{"formula": "monoclinic NaInSe₂", "sg": "C2", "xc": "r2SCAN", "unit-cell volume (8 atoms) [Å³]": 211.7, "volume per atom [Å³]": 26.47}
{"formula": "trigonal MoRe₂C", "sg": "P3̄m1", "xc": "revTPSS", "volume of the conventional unit cell [Å³]": 99.60, "number of formula units Z": 2, "volume per atom [Å³]": 12.45}